[r²SCAN] Sr2TiIrO6 in C2/m: formation energy = -2.7 eV per atom
[PBEsol+DMFT at 600 K with U = 8.5 eV and a fixed double counting] Li2Ni7 in P-31m, u: 8.5, double counting: fixed, kelvin: 600: proportion of states on the magnetic ions at the poorer edge of the DMFT band gap, defined as 0 if the gap is absent or set by a broad band = 0.0 %
[r2SCAN+rVV10] barium manganese arsenide in I4/mmm: mass per unit volume = 5.75 g/cc, E_compound − E_competing phases = -183 meV per atom, cohesive energy per atom = 4.05 eV per atom
[r²SCAN] LiV3O6 in P-1: largest atomic magnetic moment = 1.29 μB, saturation magnetization = 0.50 T, abs((N_↑ − N_↓)/(N_↑ + N_↓)) at EF = 100 %, magnetic energy difference ΔE = E_other − EFM (lowest-energy other order) = 11.5 meV per magnetic atom